First-principles data

With r2SCAN, we obtain for Zn₃In₂O₄ (zinc indium oxide) (space group P3̄m1) an E_form of -1.42 eV atom⁻¹.
Calculations on Li₄P₂O₇ (space group P1̄) with diffusion Monte Carlo on cohesion (with LDA's fixed nodes) yield a cohesive energy E_coh from diffusion quantum Monte Carlo of 5.10 eV atom⁻¹.
Calculations on UTa₂OS₆Cl₆ (space group P1̄) with r2SCAN+rVV10 yield a 2p orbital population per O atom (occupied states) of 4.7, an O 2p-band center vs. VBM (occupied states) of -5.25 eV, a 3p orbital population per S atom (occupied states) of 4.0, a S 3p-band center vs. VBM (occupied states) of -3.38 eV, a 3p orbital population per Cl atom (occupied states) of 5.3 and a Cl 3p-band center vs. VBM (occupied states) of -3.18 eV.
With r2SCAN+U, we obtain for the (101̄) face of double perovskite La₂NiTiO₆ an E_surf of 1.33 J/m^2.
With r2SCAN, we obtain for the Y-Zn-Ga compound Y₆Zn₅Ga (space group Cmmm) (remark: metallic, and in good metals electrons carry most of the heat) a bulk modulus divided by modulus of rigidity of 1.66, a P-wave velocity VP of 4.61 km s⁻¹, a shear-wave speed cs of 2.66 km s⁻¹, a Debye velocity of 2.96 km s⁻¹, a TD of 311 K and a minimum phonon thermal conductivity of 0.69 W/(m K).
With r2SCAN, we obtain for CaMgF₄ (calcium magnesium fluoride) (space group P2/c) a magnetization M of 0.00 μ_B/atom.
With LDA+SOC, we obtain for Mn3RhAs (space group P-4m2) a magnetization M of 0.00 μ_B/atom.
With r2SCAN, we obtain for UMn2Si2 (space group I4/mmm) an average QTAIM atomic volume of U of 20.8 Å3, an average QTAIM atomic volume of Mn of 13.1 Å3 and an average QTAIM atomic volume of Si of 18.1 Å3.
With r2SCAN, we obtain for Na2LiNpS4 (space group P2/m) a theoretical band gap of 0.93 eV.
Calculations on amorphous Si56N44 at 2.608 g/cm³ with r2SCAN+rVV10 (remark: a learned potential made the glass) yield a harmonic heat capacity at 500 K of 0.929 J g⁻¹ K⁻¹ and a harmonic heat capacity at 600 K of 0.984 J g⁻¹ K⁻¹.
With r2SCAN, we obtain for Li₂In₃Ge₃ (lithium indium germanide) (space group Imm2) a calculated density of 5.20 g/cc, an energy above the convex hull of competing phases of 37 meV/atom, a cohesive energy of 2.96 eV atom⁻¹ and a density of states at the Fermi level of 0.27 per eV per atom.
With r2SCAN, we obtain for Sc₃CuIn₃Si₂ (scandium copper indium silicide) (space group P6̄2m) a 3d orbital population per Sc atom (occupied states) of 1.9, an occupied Sc 3d band centre relative to EF of -2.00 eV, a 3d orbital population per Cu atom (occupied states) of 9.7, an occupied Cu 3d band centre relative to EF of -3.81 eV, a 5s orbital population per In atom (occupied states) of 1.1 and an occupied In 5s band centre relative to EF of -6.64 eV.
With r2SCAN+rVV10, we obtain for ordered Cd₀.₅Zn₀.₅Te (space group P3m1) a m* of holes parallel to the (001) plane of 0.65 m0 and an effective hole mass along the crystallographic c axis of 1.3 m0.
Calculations on a random mixed crystal of In₀.₂₅Ga₀.₇₅Se (space group P6₃/mmc) with r2SCAN+rVV10 yield an E_form of -0.66 eV atom⁻¹.
Calculations on wurtzite-derived ZnTiN₂ with r2SCAN+rVV10 yield a V/N of 11.9 Å^3/atom.
With r2SCAN, we obtain for L21 YbPd₂Sn an ytterbium 5d density of states at the Fermi energy per eV per ytterbium atom of 0.43, an ytterbium 4f density of states at the Fermi energy per eV per ytterbium atom of 4.42, a palladium 4d density of states at the Fermi energy per eV per palladium atom of 0.29, a tin 5s density of states at the Fermi energy per eV per tin atom of 0.038 and a tin 5p density of states at the Fermi energy per eV per tin atom of 0.57.
Calculations on Cu₃TaTeSe₂S (space group Cm) with r2SCAN yield a conduction-band effective mass of 1.10 m0.
With r2SCAN, we obtain for Y₃O₄ (yttrium oxide) (space group Fd3̄m) an E_form of -3.48 eV atom⁻¹.
Calculations on electron transport in In₆S₇ (indium sulfide) (space group P2₁/m) with HSE06 + spin-orbit coupling yield a (PF/τ)_max (300 K, abs(S) ≥ 100 μV/K) of 6.2 ×10¹⁰ W/(m K² s).
With r2SCAN, we obtain for BiNiIO₆ (space group P3̄1c) (at 600 K) a phonon thermal conductivity in the a direction inside one 100 nm grain of 2.3 W/(m K), a κL along b in a single 100 nm grain of 2.3 W/(m K) and a phonon thermal conductivity in the c direction inside one 100 nm grain of 2.0 W/(m K).
Calculations on Sr₃ZnSb₂O₉ (space group P3̄m1) with r2SCAN yield a shear modulus of elasticity of 78.6 GPa, a Young's modulus of 201 GPa, a Poisson's coefficient ν of 0.28, a calculated density of 6.18 g/cc, a bulk modulus (K) of 151 GPa and a universal anisotropy index A^U of 0.19.
With r2SCAN, we obtain for the (101) face of Ta₄N₅ (tantalum nitride) (space group I4/m) (outermost layer N, subsurface Ta) a work function φ of 3.70 eV.
Calculations on electron transport in C₁₄H₈Ag₂N₈ (space group P1̄) with HSE06 + spin-orbit coupling yield a thermoelectric power at 600 K and a carrier density of 1e+18 cm⁻³ of -643 μV/K, a thermoelectric power at 600 K and a carrier density of 1e+19 cm⁻³ of -445 μV/K, a thermoelectric power at 600 K and a carrier density of 1e+20 cm⁻³ of -252 μV/K and a thermoelectric power at 600 K and a carrier density of 1e+21 cm⁻³ of -81 μV/K.
Calculations on C2/m Ni3Sn4(001) on Fm-3m RbCl(100) with r2SCAN+rVV10 with HSE06 band edges (remark: this method failed a lab check: a barrier's change between two metals on one substrate) yield a Schottky barrier Φn of 2.54 eV and a Schottky barrier Φp of 3.75 eV.